{"formula": "B2 TaW", "xc": "r2SCAN meta-GGA", "superconducting gap [meV]": 0.091, "London penetration depth [nm]": 30, "coherence length [nm]": 1100, "Sommerfeld coefficient with phonon enhancement [mJ/(K² mol of formula units)]": 5.6, "states of both spins at Fermi level [per eV per atom]": 0.81, "plasma energy [eV]": 8.1}
{"formula": "MgTa2Ru3", "sg": "P4/mmm", "xc": "r2SCAN meta-GGA", "states at Fermi level with spin-orbit coupling [per eV per atom]": 0.17, "cohesive energy with spin-orbit coupling [eV/atom]": 6.33}
{"formula": "Na2ScSbSe4", "sg": "No. 10", "xc": "DD-r2SCANH", "computed smallest direct gap [eV]": 2.103}
{"formula": "CoP", "sg": "Pnma", "case": "neutral Co vacancy, Co-rich", "xc": "r2SCAN meta-GGA", "defect formation energy [eV]": 1.4}
{"formula": "MgTi3Pt4", "sg": "No. 166", "xc": "DFT (PBEsol)", "lowest optical phonon at the zone centre (negative if imaginary) [cm⁻¹]": -25.86}
{"formula": "HgMg4SeTe4", "sg": "No. 8", "case": "under 4.5 GPa", "xc": "HSE06 hybrid DFT", "lattice constant a [Å]": 22.77, "lattice constant b [Å]": 4.394, "lattice constant c [Å]": 6.118, "density [g/cm³]": 4.998, "mean distance to the nearest neighbour [Å]": 2.629, "mean distance from the Mg site to its 4 nearest neighbours [Å]": 2.659}
{"formula": "Ni2Co(PO4)2", "sg": "No. 4", "xc": "HSE06 hybrid DFT", "sizes of the largest moments within atomic spheres (Co) [μB]": 2.62, "sizes of the largest moments within atomic spheres (Ni) [μB]": 1.73}
{"formula": "NiHfF7", "sg": "No. 4", "xc": "r2SCAN+rVV10", "net moment [μB/atom]": 0.1}